Computed values

formula	symmetry	theory	result
Y6Sb5Se	C2/m	r2SCAN	volume of the conventional unit cell (24 atoms) 694.8 Å³
Re2Al	I4/mmm	PET-MAD (a learned potential that was trained on r2SCAN), at its own relaxed structure and not DFT's	volume of the conventional unit cell 85.14 Å³; number of atoms in the cell 6; volume per atom 14.19 Å³
InGaAs2	P3m1	HSE06	volume of the conventional unit cell (4 atoms) 102.8 Å³
ThCo2Si2	I4/mmm	r2SCAN	volume of the conventional unit cell 156.5 Å³; number of atoms in the cell 10
In15AlSb16	Cm	r2SCANh	volume of the conventional unit cell 2202 Å³; number of formula units Z 2
PtIrO4	Cmmm	r2SCAN	volume of the conventional unit cell 129.6 Å³; number of atoms in the cell 12
InGa4P3As2	R3m	MACE-MPA-0 (machine-learned potential)	volume of the conventional unit cell (hexagonal axes) 693.1 Å³; number of atoms in the cell 30; volume per atom 23.10 Å³
Nb3CN2	I4/mmm	PET-OMat-S (machine-learned potential)	volume of the conventional unit cell (Z = 2) 135.2 Å³
GeSb2S4	I-4m2	PW91	volume of the conventional unit cell 336.0 Å³; number of formula units Z 2
NbPdZn2	Fm-3m	r2SCAN	volume of the conventional unit cell (16 atoms) 238.2 Å³; volume per atom 14.89 Å³
2H-tungsten diselenide	-	GFN1-xTB (tight binding)	volume of the conventional unit cell 113.1 Å³; number of formula units Z 2; volume per atom 18.85 Å³
Sr3AsSb	Pmmn	PBEsol	volume of the conventional unit cell (Z = 2) 345.1 Å³
C14H8S2	P21/c	r2SCAN+D3(BJ)	volume of the conventional unit cell 517.5 Å³; number of atoms in the cell 48; volume per atom 10.78 Å³
FePdNi	Imm2	PBEsol	volume of the conventional unit cell 73.44 Å³; number of formula units Z 2
TlBaScBr6	Pc	r2SCAN+rVV10	volume of the conventional unit cell 578.5 Å³; number of atoms in the cell 18
Ta2WAu	Ama2	PET-OMAD-S (machine-learned potential)	volume of the conventional unit cell (Z = 4) 268.9 Å³; volume per atom 16.81 Å³